Simulation summary

Crystal & Symmetry & Method & Result \\
\hline
LiZnGe & P6$_{3}$/mmc, no. 194 & PET-OMAD-S (machine-learned potential) & unit cell volume 93.02 Å³; number of formula units Z 2 \\
LaInTi$_{2}$Sb$_{2}$O$_{12}$ & P312, no. 149 & r2SCAN meta-GGA & unit cell volume (18 atoms) 227.3 Å³ \\